Calculated properties

Co6 Mo1 W1 in P-6m2 by PBEsol (remark: other calculations of this phase find no net moment) → net moment per formula unit 1.53 μB
La3IrO7 in Cmcm by r²SCAN → net moment 0.00 μB/formula unit
Co3 La2 O9 Sr1 in P-1 by r2SCAN+U → total spin moment 5.00 μB per formula unit
LaTa3O9 in P4/mmm by r²SCAN → net magnetisation 0.00 μB per formula unit
Ac1 Te1 in Fm-3m by PBE → net magnetic moment 0.00 μB per formula unit
Cr1 Cs2 I4 in P21/m by r2SCAN+rVV10 (remark: the magnetic order is undecided) → net magnetic moment 4.00 μB per formula unit
chromium monoselenide (CrSe) in P63/mmc by WC → magnetic moment 0.00 μB per formula unit
CoGeTe in Pbca by r2SCAN+rVV10 → total spin moment per formula unit 0.00 μB
Co2 Fe1 Pb1 in Fm-3m by vdW-DF2 → net moment 5.62 μB/formula unit
B2 HfCo in Pm-3m by PW91 → total magnetic moment 0.77 μB/formula unit
LaYO3 in C2 by HSE06 → total magnetic moment 0.00 μB per formula unit
Mn1 O6 Pd3 in Cmmm by r²SCAN (remark: other calculations of this phase find no net moment) → total magnetic moment 4.49 μB per formula unit
P1 Rb1 Se3 in P3121 by HSEsol → net moment per formula unit 0.00 μB
MnV2 in I41/amd by r²SCAN (remark: doubtful; another spin order may be lower) → net moment per formula unit 1.55 μB
Mn2Ge in P-62m by r²SCAN → total magnetic moment per formula unit 6.27 μB
Al5 Co4 W1 in P4/mmm by r2SCAN+SOC (remark: another spin order may be lower) → magnetic moment 1.04 μB per formula unit
La2SbO2 in I4/mmm by PBE → magnetic moment per formula unit 0.00 μB
Be4 Mg1 S1 Te4 in R3m by r2SCAN+rVV10 → magnetic moment 0.00 μB/formula unit
Al2 As2 K2 O7 in Imm2 by r2SCAN+rVV10 → net magnetic moment 0.00 μB per formula unit
Ag1 Ba15 O40 Re1 W7 in Cm by HSE06 → total magnetic moment per formula unit 0.00 μB
Be2 Po1 Te1 in P-4m2 by r²SCAN → total magnetic moment 0.00 μB per formula unit
iron(IV) chloride (FeCl4) in P2/m by r2SCAN+rVV10 → net magnetic moment 0.00 μB/formula unit
tetragonal Nb5Ge3 by LAK → total spin moment 0.00 μB per formula unit
Mn2 O5 P1 in C2/c by r²SCAN → M_tot per f.u. 0.00 Bohr magnetons